YInN₂ [P4̄m2, tetragonal] was studied in MACE-MPA-0+D3(BJ) (machine-learned potential), where its unit cell volume (Z = 1) equals 68.46 Å³ and its volume per atom equals 17.11 Å³.